DFT results

monoclinic Rb3YU2Se6 (C2/m, #12) by r2SCAN+rVV10 => DOS effective mass md* of the conduction band 1.2 m₀, effective density of states for electrons at T = 300 K 3.3e+19 cm⁻³, energy separation to the next conduction band of the same spin 0.00 eV, hole eff. mass 26 m₀, hole DOS effective mass 13 m₀, Nv at 300 K 1.2e+21 cm⁻³
cubic Ra2MnWO6 (Fm-3m, #225) by DFT-HSE06 => calculated energy gap 3.61 eV
VPdAu6 (P4/mmm) by DFT-r2SCAN => principal component of the electric field gradient at the vanadium site -0.67 ×10²¹ V/m², V quadrupolar coupling magnitude 0.844 MHz, highest-frequency V NQR line 0.180 MHz, principal component of the electric field gradient at the palladium site 2.30 ×10²¹ V/m², EFG asymmetry parameter η at the Pd site 0.09
weberite strontium pyroantimonate, V_O⁰ (site 1 of 3), 44-atom supercell, referenced to the pure elements by MACE-MPA-0 (machine-learned potential) => defect formation energy 4.06 eV
YTi3 (P63/mmc) by DFT-r2SCAN => maximum ρλ over the transport axes 25.8 ×10⁻¹⁶ Ω m²
orthorhombic NiBiSb (Pmn21, #31) by DFT-r2SCAN => formation energy per atom -0.09 eV per atom
hexagonal Ti5Ge3 (P63/mcm, #193) by DFT-r2SCAN => phonon energy ħω below which 50% of the resistivity ρ(77 K) arises 17 meV
Y4SnAsTe2 (P2/m) by r2SCAN+rVV10 => N(EF) 0.26 per eV per atom
Ti4SiC2 (Cmcm), Si and Ti on each other's sites, charge: 0 by DFT-r2SCAN => close anti-site pair energy 4.41 eV
orthorhombic LaAu (Pnma, #62) by WC => calculated energy gap 0.00 eV
tetragonal Sc5Ru4Pb (P4/mmm, #123) by DFT-r2SCAN => optical absorption per unit volume of a small spherical particle in water between 400 and 700 nm 15 μm²/μm³, optical absorption per unit volume of a small spherical particle in water between 700 and 1350 nm 6.6 μm²/μm³
chromium gallium carbide MAX phase, biaxial ε∥ = -3%, (0001) plane by AM05 => DOS within ~0.2 eV of EF 0.740 states/eV per atom